Computed values

We ran hybrid DFT (HSE06) on LiAcRuH6 [P-6m2, hexagonal] and found that its computed least direct gap is 1.34 eV, its computed band gap with spin-orbit coupling is 0.89 eV and its computed least direct gap with spin-orbit coupling is 1.28 eV.

We ran DFT (r2SCAN) on Zr2FePt [Pmma, orthorhombic] (remark: the magnetic order is undecided) and found that its net moment is 0.39 μB per atom.

When spinel MgSc2Se4 [Fd-3m] is calculated with r²SCAN+rVV10, the net moment is 0.00 μB per atom.

We ran DFT (r2SCAN) on YNi12B6 [Cmc21, orthorhombic] and found that its resistivity times mean free path along worst axis is 44.1 ×10⁻¹⁶ Ω m².